Simulation summary

Zn<sub>3</sub>CdMg<sub>2</sub>Se<sub>6</sub> (P3m1, no. 156) was studied in r²SCAN, where its cell volume V (12 atoms) equals 240.7 Å³ and its volume per atom equals 20.06 Å³.

Within r2SCAN+rVV10, MgSrBaSe<sub>3</sub> (Pnma, no. 62) is found to have a cell volume V (24 atoms) of 697.9 Å³ and a volume per atom of 29.08 Å³.

Y2Sc3InN6 (C2/m) was studied in PET-OMat-S (machine-learned potential), where its cell volume V equals 308.2 Å³ and its number of atoms in the cell equals 24.

Li3PO2S2 (P21/c) was studied in r2SCAN+rVV10, where its cell volume V (Z = 4) equals 437.4 Å³.

IrBa<sub>3</sub>O<sub>7</sub> (P4/mbm, no. 127) was studied in r²SCAN, where its cell volume V (Z = 2) equals 347.4 Å³.

Within r2SCAN-L, La2GaCoO6 (R-3) (remark: doubtful: the cell isn't fully relaxed) is found to have a cell volume V (hexagonal axes) of 342.9 Å³, a number of formula units Z of 3 and a volume per atom of 11.43 Å³.

Mo<sub>3</sub>W<sub>2</sub>HfN<sub>6</sub> (P-3m1, no. 164) was studied in PET-OMAD-S (machine-learned potential), where its cell volume V equals 121.6 Å³ and its number of atoms in the cell equals 12.

In<sub>2</sub>MgGeN<sub>4</sub> (I-42m, no. 121) was studied in OFR2, where its cell volume V (Z = 2) equals 217.6 Å³.

Within r²SCAN, Ti2Ni2Pt2ZnAl (P-4m2) is found to have a cell volume V of 110.4 Å³, a number of atoms in the cell of 8 and a volume per atom of 13.80 Å³.

Pd5Sn (R32) was studied in TM, where its cell volume V (hexagonal axes, 18 atoms) equals 277.3 Å³.

Rb<sub>4</sub>GeO<sub>4</sub> (P-1, no. 2) was studied in PBEsol, where its cell volume V (Z = 2) equals 375.8 Å³ and its volume per atom equals 20.88 Å³.

PbHfSi<sub>4</sub>N<sub>8</sub> (Pm, no. 6) was studied in PBEsol, where its cell volume V (14 atoms) equals 171.9 Å³ and its volume per atom equals 12.28 Å³.

Within HISS, Ca2Y4AlGaO2 (I4/mmm) is found to have a cell volume V of 419.4 Å³ and a number of formula units Z of 2.

ordered Hf<sub>0.5</sub>Ti<sub>0.5</sub>O<sub>2</sub> (P2<sub>1</sub>/m, no. 11) was studied in MACE-MPA-0 (machine-learned potential), where its cell volume V (12 atoms) equals 142.5 Å³ and its volume per atom equals 11.88 Å³.

Li2TaNbO6 (C2) was studied in LDA, where its cell volume V equals 228.1 Å³, its number of formula units Z equals 2 and its volume per atom equals 11.41 Å³.

monoclinic HfO<sub>2</sub> (P2<sub>1</sub>/c, no. 14) was studied in r2SCAN+rVV10, where its cell volume V equals 137.0 Å³ and its number of formula units Z equals 4.

Cu<sub>2</sub>NiBa<sub>2</sub> (R-3m, no. 166) was studied in r2SCAN+rVV10, where its cell volume V (hexagonal axes) equals 416.4 Å³, its number of formula units Z equals 3 and its volume per atom equals 27.76 Å³.

AgCuCd2F8 (P-1) was studied in r²SCAN, where its cell volume V (12 atoms) equals 155.0 Å³.

Mn<sub>3</sub>B<sub>4</sub> (Immm, no. 71) was studied in r²SCAN, where its cell volume V (14 atoms) equals 113.8 Å³ and its volume per atom equals 8.130 Å³.

Within MACE-MPA-0 (machine-learned potential), YMg<sub>5</sub> (P4/mmm, no. 123) is found to have a cell volume V (6 atoms) of 146.7 Å³ and a volume per atom of 24.46 Å³.

Within r2SCAN+rVV10, CrCaP (P4/nmm, no. 129) is found to have a cell volume V of 114.1 Å³ and a number of formula units Z of 2.

ZnMgPb<sub>3</sub>Te<sub>5</sub> (R3m, no. 160) was studied in r²SCAN, where its cell volume V (hexagonal axes) equals 922.3 Å³ and its number of formula units Z equals 3.

ZnLuKTe<sub>3</sub> (Cmcm, no. 63) was studied in r2SCAN+rVV10, where its cell volume V equals 757.2 Å³ and its number of formula units Z equals 4.

Rh<sub>4</sub>Pt<sub>3</sub>Ir (R-3m, no. 166) was studied in PET-OMat-S (machine-learned potential), where its cell volume V (hexagonal axes, Z = 3) equals 352.3 Å³.